First-principles data

Compound	Space group	Case	Functional	PBEsol decomposition energy ΔE_decomp (compound minus competing-phase mixture) [meV atom⁻¹]
orthorhombic ordered Cs0.4K0.2Li0.4I	Pnma	compare: mixture	PBEsol against the same mixture relaxed again	25